First-principles data

When Cd4SnSe3Te2 [R3m] (at the lattice parameters of Pb4SnSe3Te2) is calculated with hybrid DFT (HSE06) (remark: doubtful: a control may not isolate what it is meant to, or may not be quite as described), the theoretical band gap is 0.7 eV.

When LiMg2GaTe4 [I-42m] is calculated with hybrid DFT (HSE06), the theoretical band gap is 2.7 eV.

We ran TPSSh on PdV2O6 [C2/m] and found that its theoretical band gap is 2.3 eV.

We ran hybrid DFT (HSE06) on RbSrScCl6 [P-31c] and found that its theoretical band gap is 5.9 eV.

We ran r2SCAN+rVV10 on zirconium(IV) chloride (ZrCl4) [P21/c] and found that its theoretical band gap is 3.7 eV.

We ran DFT (PBEsol) on yttrium sesquisulfide (Y2S3) [Fddd] (under biaxial strain of -2% in the (001) plane) and found that its theoretical band gap is 1.4 eV. Experiment gives unstrained Y2S3 (monoclinic, P21/m) a band gap of 2.58 eV.

We ran HSE06@PBE on PbZn5Te6 [P3m1] and found that its theoretical band gap is 1.2 eV.

When PbBrF [P4/nmm] is calculated with OFR2, the theoretical band gap is 2.6 eV.

When FeRu6Al5 [Cmmm] is calculated with DFT (r2SCAN), the theoretical band gap is 0.0 eV.

We ran DFT (r2SCAN) on HfSnAs2 [P-6m2] and found that its theoretical band gap is 0.0 eV.

We ran DFT (r2SCAN) on TlFeO3 [R3m] and found that its theoretical band gap is 0.6 eV.

We ran DFT (r2SCAN) on Y6CoNi [Pmc21] and found that its theoretical band gap is 0.0 eV.

We ran r2SCAN50 on Cs2Rb2TeSe [Aem2] and found that its theoretical band gap is 4.8 eV.

When FrMnCl3 [P63/mmc] is calculated with hybrid DFT (HSE06), the theoretical band gap is 5.4 eV.

We ran hybrid DFT (HSE06) on a random mixed crystal of LaTi0.5Sc0.5O3 [Pnma] and found that its theoretical band gap is 2.1 eV.

We ran r2SCAN-L on Pt5Sn [C2/m] and found that its theoretical band gap is 0.0 eV.

We ran r2SCAN+rVV10 on Y6Si2Te3S [C2/m] and found that its theoretical band gap is 0.0 eV.

When Zn2SeS [P3m1] is calculated with GW (G₀W₀@r2SCAN), the theoretical band gap is 3.0 eV.

When Rb3Sr2TaO6 [C2/m] is calculated with hybrid DFT (HSE06), the theoretical band gap is 4.8 eV.

We ran hybrid DFT (HSE06) on MnAs2O6 [P-31m] and found that its theoretical band gap is 3.6 eV.

We ran hybrid DFT (HSE06) on OsSbTe [P21/c] and found that its theoretical band gap is 1.4 eV.

We ran DFT (r2SCAN) on V2ZnN [R-3m] and found that its theoretical band gap is 0.0 eV.

We ran hybrid DFT (HSE06) on Cu2IBr3 [Pm] and found that its theoretical band gap is 1.3 eV.

When CsCe(SeO4)2 [P-3] is calculated with hybrid DFT (HSE06), the theoretical band gap is 4.0 eV.